{"compound": "half-Heusler LuPtBi", "method": "PBE", "cell volume (12 atoms) [Å³]": 298.1}
{"compound": "CdLiBi", "space_group": "P4/nmm", "method": "rev-vdW-DF2", "cell volume [Å³]": 145.0, "number of atoms in the cell": 6, "volume per atom [Å³]": 24.16}
{"compound": "orthorhombic Mg2Si5O12", "space_group": "I222", "method": "r²SCAN", "cell volume (38 atoms) [Å³]": 530.9}
{"compound": "rhombohedral LiNO3", "space_group": "R-3c", "method": "MACE-MPA-0+D3(BJ) (machine-learned potential)", "cell volume (hexagonal axes) [Å³]": 298.7, "number of atoms in the cell": 30, "volume per atom [Å³]": 9.956}
{"compound": "trigonal Y3PdZn2", "space_group": "P-3m1", "method": "HSE06", "cell volume [Å³]": 135.2, "number of formula units Z": 1}
{"compound": "monoclinic Ga2InN2Sb", "space_group": "Cm", "method": "HSE06", "remark": "doubtful: it relaxed to a cell whose proportions differ from the given one's by over 8%", "cell volume (12 atoms) [Å³]": 206.4}
{"compound": "orthorhombic TiPSe", "space_group": "Immm", "method": "PBEsol", "cell volume (Z = 4) [Å³]": 192.5}
{"compound": "tetragonal BiScO2S", "space_group": "P4mm", "method": "r²SCAN", "cell volume [Å³]": 88.63, "number of formula units Z": 1}